formula & symmetry & case & functional & result \\
\hline
Ni2Al & I4/mmm & on the lattice of Pt2Al & PBEsol+DMFT & γ 8.358 mJ/(mol K²) \\
hexagonal RhYZn & P$\bar{6}$2m & - & r2SCAN & energy above the convex hull 16 meV atom⁻¹; E$_{coh}$ 4.41 eV atom⁻¹; Fermi-level density of states 0.46 per eV per atom; unenhanced Sommerfeld coefficient γ 3.24 mJ/(mol K²); calculated density 7.60 g/cm³ \\
tetragonal Ir$_3$NiRh$_{12}$ & P4/mmm & - & r2SCAN & energy above the convex hull 18 meV atom⁻¹; E$_{coh}$ 5.71 eV atom⁻¹; Fermi-level density of states 1.11 per eV per atom; unenhanced Sommerfeld coefficient γ 41.9 mJ/(mol K²); calculated density 14.22 g/cm³; formation enthalpy with spin-orbit coupling -0.006 eV atom⁻¹ \\
rhombohedral CuGa$_2$LaPt$_4$ & R$\bar{3}$m & - & r2SCAN & energy above the convex hull 62 meV atom⁻¹; E$_{coh}$ 5.31 eV atom⁻¹; Fermi-level density of states 0.33 per eV per atom; unenhanced Sommerfeld coefficient γ 6.16 mJ/(mol K²); calculated density 13.35 g/cm³; formation enthalpy with spin-orbit coupling -0.751 eV atom⁻¹ \\
orthorhombic Al$_2$IrTi & Cmmm & - & PBEsol+DMFT & γ 8.912 mJ/(mol K²) \\
cubic AuPd$_2$ & Fm$\bar{3}$m & - & PBEsol+DMFT & γ 11.724 mJ/(mol K²) \\
orthorhombic AgGa$_2$Zn$_6$ & Immm & - & r2SCAN & energy above the convex hull 48 meV atom⁻¹; E$_{coh}$ 1.90 eV atom⁻¹; Fermi-level density of states 0.21 per eV per atom; unenhanced Sommerfeld coefficient γ 4.41 mJ/(mol K²); calculated density 7.21 g/cm³ \\
cubic Fe$_2$O$_7$Sc$_2$ & Fd$\bar{3}$m & - & r2SCAN+U & phonon entropy S$_{ph}$(50 K) 10 J/(mol K); phonon entropy S$_{ph}$(100 K) 47 J/(mol K); phonon entropy S$_{ph}$(200 K) 136 J/(mol K); phonon entropy S$_{ph}$(298 K) 214 J/(mol K); phonon entropy S$_{ph}$(600 K) 383 J/(mol K); phonon entropy S$_{ph}$(1000 K) 517 J/(mol K) \\
tetragonal AlCo$_5$Ti$_4$ & P4/mmm & - & r2SCAN & energy above the convex hull 43 meV atom⁻¹; E$_{coh}$ 5.04 eV atom⁻¹; Fermi-level density of states 0.48 per eV per atom; unenhanced Sommerfeld coefficient γ 11.2 mJ/(mol K²); calculated density 6.57 g/cm³ \\
orthorhombic HfLa$_3$N$_4$ & Cmmm & - & r2SCAN & energy above the convex hull 80 meV atom⁻¹; E$_{coh}$ 6.24 eV atom⁻¹; Fermi-level density of states 0.19 per eV per atom; unenhanced Sommerfeld coefficient γ 3.60 mJ/(mol K²); calculated density 8.26 g/cm³; formation enthalpy with spin-orbit coupling -1.573 eV atom⁻¹ \\
cubic FeHfInRh & F$\bar{4}$3m & at the lattice parameters of HfFeRhAl & PBEsol+DMFT & γ 1.704 mJ/(mol K²) \\
γ-CuMoO$_4$ & - & - & r2SCAN & heat capacity at 50 K and constant volume 20.4 J/(mol K); heat capacity at 100 K and constant volume 51.6 J/(mol K); heat capacity at 200 K and constant volume 91.2 J/(mol K); heat capacity at 298 K and constant volume 112.2 J/(mol K); heat capacity at 600 K and constant volume 136.8 J/(mol K); heat capacity at 1000 K and constant volume 144.6 J/(mol K) \\
YZr2Pt2Rh & I4mm & - & PBEsol+DMFT & γ 11.514 mJ/(mol K²) \\
monoclinic Br$_6$Cu$_2$Mo & C2/m & - & r2SCAN+U+rVV10 & energy above the convex hull 56 meV atom⁻¹; Fermi-level density of states 0.62 per eV per atom; unenhanced Sommerfeld coefficient γ 13.14 mJ/(mol K²); calculated density 4.96 g/cm³ \\
monoclinic Ni$_4$Pd$_5$Pt$_2$ & C2/m & - & r2SCAN & energy above the convex hull 41 meV atom⁻¹; E$_{coh}$ 4.61 eV atom⁻¹; Fermi-level density of states 0.77 per eV per atom; unenhanced Sommerfeld coefficient γ 19.9 mJ/(mol K²); calculated density 12.79 g/cm³; formation enthalpy with spin-orbit coupling -0.018 eV atom⁻¹ \\
tetragonal CrMnO$_6$Sn & P4$_2$nm & - & r2SCAN+U & heat capacity at 50 K and constant volume 11.7 J/(mol K); heat capacity at 100 K and constant volume 48.6 J/(mol K); heat capacity at 200 K and constant volume 119.7 J/(mol K); heat capacity at 298 K and constant volume 161.1 J/(mol K); heat capacity at 600 K and constant volume 204.3 J/(mol K); heat capacity at 1000 K and constant volume 216.9 J/(mol K) \\